Calculated properties

compound  space group  case  theory  remark  result
Al2ZnTe3Se  No. 1  -  r2SCAN and r2SCAN+rVV10  signs depend on the cell's orientation  Pockels coefficient (r22) -0.41 pm/V; Pockels coefficient (r42) -0.34 pm/V; Pockels coefficient (r32) -0.32 pm/V; Pockels coefficient (r13) 0.24 pm/V; Pockels coefficient (r33) -0.23 pm/V; Pockels coefficient (r11) -0.23 pm/V
Ti-Ir-Pt-Co compound TiIrPtCo  No. 47  -  r²SCAN  -  calculated band gap 0.00 eV
Fe5CoGa2  Pbam  double counting: fixed, bands: r2scan, kelvin: 600  r2SCAN+DMFT at 600 K with a fixed double counting, paramagnetic  -  paramagnet's gap by DMFT 0.0 eV; paramagnet's largest lasting local moment along one axis by DMFT 1.70 μB; largest instantaneous local moment along one axis by DMFT 2.28 μB
InBPSb  P-4m2  -  HSE06  -  calculated band gap 0.00 eV
ordered Ga0.6Al0.4P0.4Sb0.6  No. 160  [11-20]–[1-100] shear strain: +6.75%  r2SCAN+rVV10  -  calculated band gap 0.00 eV
Sr5Bi2OS  P4/mmm  -  r2SCAN+rVV10  -  electron mass (in the ab plane) 0.21 m_e; electron mass (along c) 0.97 m_e
yttrium ruthenium silicide (YRuSi)  No. 62  -  r²SCAN  -  highest phonon energy 45 meV
Ta2SiH  I4/mcm  -  r²SCAN  -  interband ε2 (3 eV) 17; interband ε2 (5 eV) 9.5
amorphous boron magnesium oxide (B0.69Mg0.31O1.345)  -  -  r2SCAN+rVV10  a learned potential made the glass  density 2.342 g/cm³; Young's modulus 68.653 GPa; mean coordination of the cations 3.766; mean bond length 1.667 Å; formation energy -2.660 eV/atom
barium gold nitride (Ba8AuN2)  No. 12  Sr_Ba defect (6-fold site), 6.25% Sr-doped  AM05  -  density of states within about 0.4 eV of the Fermi level 0.581 states/eV per atom
Mg-Au-In compound Mg5Au4In  No. 123  -  r²SCAN  -  shear modulus 26.4 GPa; Young's modulus 70.8 GPa; Poisson ratio 0.34; density 9.16 g/cm³; hydrostatic bulk modulus 74.2 GPa; universal anisotropy index 1.4
sodium thallium gadolinium chloride (Na2TlGdCl6)  No. 148  -  HSE06  -  calculated least direct gap 5.43 eV
Ba-Sr-Mg compound Ba5Sr4Mg  No. 123  (110) face, 9.2-Å-thick slab  HISS  doubtful  density of states within about 0.2 eV of the Fermi level 1.202 states/eV per atom
gallium(III) telluride (Ga2Te3)  No. 9  Sm_Ga defect, under growth conditions most conducive to the defect, on the 4a site at (0, 0.09, 0)  r2SCAN+rVV10 with HSE06 band edges  -  formation energy with Fermi level at valence band top (charge 0) 1.63 eV; formation energy with Fermi level at valence band top (charge -1) 3.19 eV; formation energy with Fermi level at valence band top (charge -2) 4.05 eV
K2NiF4-type distrontium ruthenate  -  -  r²SCAN  the magnetic order is undecided  magnetic moment 0.29 μB per atom
2H delafossite copper aluminum oxide  -  external pressure of 4 GPa  HSE06  -  calculated band gap 3.62 eV